| Compound | Space group | Case | Theory | Result |
|---|---|---|---|---|
| Fe2OBr4 | C2/m | transition: Néel | r2SCAN linear response | Weiss constant θ from linear-response Jij -1146 K; width of the magnon spectrum calculated by linear response 104 meV; spin-wave velocity vsw from linear-response theory 30.9 km s⁻¹ |
| Ni₂Si | #139 | on the lattice of Pt2Si | DFT (r2SCAN) | density of electronic states g(E) within roughly 0.2 eV on either side of the Fermi level 0.612 states/eV per atom; ⟨vF⟩ 4.943 10⁵ m/s; largest local magnetic moment (spin contribution) 0.000 μB |